Calculated properties

At the r2SCAN level, BaDy2NiO5 [Immm] shows a magnetic ordering temperature in the mean-field approximation with 4f moments omitted of 273 K and a paramagnetic Curie temperature θ_p with 4f moments omitted of -258 K.